Computed values

MgZn7O8 (space group Cm)
functional: r²SCAN+SOC
intrinsic S at T = 900 K (DOS scattering model): -832 μV/K

(010)-oriented Mn₇SiO₁₆ surface (space group Cmmm)
functional: r²SCAN+U
remark: may be polar
γ_surf: 1.31 J/m^2

C₂H₆Cl₂SSe (space group P2₁)
functional: HSEsol
calculated lowest direct bandgap: 3.943 eV

Nb₃Te₅ (space group C2/m)
functional: r²SCAN+rVV10
ΔHf: -0.54 eV per atom

Ir₂Cu₃ (space group R3̄m)
functional: DFT-r2SCAN
absolute value of the spin moment μS at the Ir site (SOC included): 0.21 Bohr magnetons

Sr₂GaGeN (space group P2₁/m), substitutional Si on the Ga site (SiGa)
functional: r²SCAN with HSE06 band edges
(+/0) thermodynamic transition level above the valence band edge: 0.47 eV
(+/0) thermodynamic transition level below the conduction band edge: 0.02 eV

ilmenite-type ZnTiO3 (space group R-3), -1.2% biaxial strain in the (0001) plane
functional: DFT-r2SCAN
softest optical mode frequency at q = 0 (negative if unstable): 142.4 cm⁻¹
orientationally averaged electronic relative permittivity εr,∞: 5.297
orientationally averaged refractive index in the long-wavelength limit: 2.302
linear birefringence (e-ray index minus o-ray index): -0.203

LaAuGe₃ (space group I4mm)
functional: DFT-r2SCAN
width of the hyperbolic region: 0.00 eV
mean imaginary part of the interband dielectric function from 800 to 2500 nm: 36

Sc₂SiO₅ (space group I4₁/amd)
functional: DFT-r2SCAN
Sc RMS displacement per axis at 298 K: 0.072 angstrom
Si RMS displacement per axis at 298 K: 0.058 angstrom
O RMS displacement per axis at 298 K: 0.081 angstrom

CaZn₂Ga₃ (space group P6/mmm)
functional: DFT-r2SCAN
mean Ca Bader volume: 15.1 Å³
mean Zn Bader volume: 16.9 Å³
mean Ga Bader volume: 21.0 Å³

Ru(112̄0) contact to single-layer α-In₂Se₃ (tetrahedral In down)
functional: r²SCAN+rVV10
remark: the sheet didn't stay whole
unrelaxed work of separation W_sep: 4.807 J/m^2
interfacial spacing: 1.418 angstrom
WF of the contact: 4.453 eV
ΔE_vac on adding the sheet: 0.636 eV

FePd₅ (space group P6̄2m)
functional: DFT-r2SCAN
Fe 3d partial density of states at the Fermi level per eV per Fe atom: 0.46
Pd 4d partial density of states at the Fermi level per eV per Pd atom: 0.54

ScVAs (space group Pnma)
functional: DFT-r2SCAN
atomic volume: 16.6 A^3/atom

Ba₃Bi₂O₇ (space group I4/mmm), (001) plane strained biaxially by +3%
functional: MACE-MPA-0 (machine-learned potential)
atomic volume: 19.2 A^3/atom

(001)-oriented Sc₄O₅ surface (space group I4/m)
functional: RPBE
RPBE adsorption energy of H: -0.44 eV

chalcopyrite BeSiAs2 (space group I-42d)
functional: HSE06+SOC
intrinsic Seebeck coefficient along the a axis at 900 K: -61 μV/K
intrinsic Seebeck coefficient along the c axis at 900 K: -55 μV/K

K₂TlFeF₆ (space group P2₁/c)
functional: r²SCAN+U
Neel temperature: 3.7 K
T_ord (mean field): 5.3 K
ΘCW: -7.4 K
width of the magnon spectrum: 0.66 meV

Sr3Fe2TeO9 (space group P-3m1)
functional: r²SCAN+U
dNN(Fe–O): 1.91 angstrom
dNN(Te–O): 1.92 angstrom
dNN(Sr–O): 2.74 angstrom

AgBiTeSe (space group Pnma)
functional: DFT-HSE06
calculated band gap Eg: 1.25 eV

MgAl₂Cl₈ (space group C2/c), conduction electrons
functional: HSE06+SOC
600 K Seebeck coefficient when doped to 1e+18 carriers per cubic centimeter: -482 μV/K
600 K Seebeck coefficient when doped to 1e+19 carriers per cubic centimeter: -287 μV/K
600 K Seebeck coefficient when doped to 1e+20 carriers per cubic centimeter: -117 μV/K

NiP₂Se₆ (space group C2), hole transport
functional: HSE06+SOC
600 K Seebeck coefficient when doped to 1e+18 carriers per cubic centimeter: 430 μV/K
600 K Seebeck coefficient when doped to 1e+19 carriers per cubic centimeter: 371 μV/K
600 K Seebeck coefficient when doped to 1e+20 carriers per cubic centimeter: 198 μV/K
600 K Seebeck coefficient when doped to 1e+21 carriers per cubic centimeter: 99 μV/K

Sc₂O₂Se (space group P3̄m1)
functional: DFT-HSE06
calculated band gap Eg: 2.10 eV

Tb₄YN₃ (space group R3̄m)
functional: DFT-r2SCAN
calculated density: 8.13 g/cm3
E_hull (compound itself excluded from the hull): 40 meV atom⁻¹
electronic DOS g(EF): 0.42 per eV per atom

YHfPt4Ga2 (space group P-6m2)
functional: DFT-r2SCAN
compression modulus: 162 GPa